Simulation summary

[r²SCAN+rVV10] RbSH (P21/m): elastic constant C44 = 1.9 GPa, elastic constant C55 = 4.5 GPa, elastic constant C66 = 18.0 GPa, elastic constant C15 = -0.2 GPa, elastic constant C25 = -1.2 GPa, elastic constant C35 = -5.2 GPa
[GFN1-xTB (tight binding)] Ge7Si6C3 (R3m, #160), at 3 GPa: N(E) within ~0.4 eV of E_F = 0.116 states/eV per atom
[r²SCAN+rVV10 with HSE06 band edges] BaTb2S4 (Pnma), Ba vacancy (remark: 4f levels left out): transition level (2+/0) above E_v = 0.35 eV, transition level (2+/0) below E_c = 2.23 eV, transition level (0/2-) above E_v = 0.60 eV, transition level (0/2-) below E_c = 1.97 eV
[r²SCAN with HSE06 band edges] PdSeO4 (C2/c), F on O's site, site 8f at 0.18 0.08 0.78 (remark: further charges may be stable): 0–0 transition energy for electron capture starting from charge state 0 = 1.78 eV, lattice reorganization energy λ (e⁻ capture, initial q = 0) = 0.32 eV, mean phonon energy E_ph for capture of an electron by the 0 charge state = 55 meV, Huang–Rhys factor S (lower bound, electron capture, q = 0) = 5.7, classical ΔE_b for nonradiative electron capture at charge 0 = 1.69 eV, luminescence band maximum for radiative capture of an electron by the defect with charge 0 = 1.46 eV
[r²SCAN] InGaSnOx glass (In:Ga:Sn = 77:17:6) (remark: a learned potential made the glass): ε(0) = 15.903
[r²SCAN+U] CaCu3(P2O7)2 (P21/c, #14): principal component of the electric field gradient at the calcium site = -4.39 ×10²¹ V/m², η of the EFG at Ca = 0.51, size of the Ca NMR quadrupolar coupling C_Q = 4.33 MHz, frequency of the uppermost Ca NQR line = 0.903 MHz
[r²SCAN+rVV10 with HSE06 band edges] CaF2(111) on top of ZrSiO4(100): valence band offset ΔE_v (positive if lower in ZrSiO4) = -1.35 eV, conduction band offset ΔE_c (positive if lower in ZrSiO4) = 1.65 eV
[r²SCAN] TbPtSn (Pnma): interband ε_2 at 3 eV = 11, interband ε_2 at 5 eV = 9.4
[r²SCAN] Pd2MnIn (Fm-3m): Pd-4d N(E_F) per eV per Pd atom = 0.23, Mn-3d N(E_F) per eV per Mn atom = 0.29, In-5s N(E_F) per eV per In atom = 0.074, In-5p N(E_F) per eV per In atom = 0.53
[r²SCAN] CuAgSn (Immm, #71): ⟨V_Bader⟩(Cu) = 13.4 Å3, ⟨V_Bader⟩(Ag) = 18.9 Å3, ⟨V_Bader⟩(Sn) = 22.2 Å3
[r²SCAN+U] Ba2LaUO6 (I4/m) (remark: has imaginary modes; without LO-TO splitting): top zone-centre optical mode = 720 cm⁻¹
[r²SCAN] Rh2FeGa (P4/mmm, #123): bulk modulus B = 216 GPa
[r²SCAN] GdNpRu2 (P4/mmm): mean atomic volume = 19.7 Å³ per atom
[WC] BaSrCaFeO5 (Imm2, #44) (remark: doubtful): formation energy = -2.59 eV per atom
[revPBE] Sr2YTaO6 (P21/c): formation energy = -3.02 eV per atom
[PBEsol] Nb7Au (P4/mmm, #123), at 8 GPa: N(E) within ~0.2 eV of E_F = 0.854 states/eV per atom